Calculated properties

r2SCAN+SOC gives CaYIr4 (F-43m) a unit cell volume of 430.1 Å³ and a number of atoms in the cell of 24. r2SCAN gives platinous sulfide (PtS) (No. 131) a unit cell volume of 74.67 Å³, a number of formula units Z of 2 and a volume per atom of 18.67 Å³.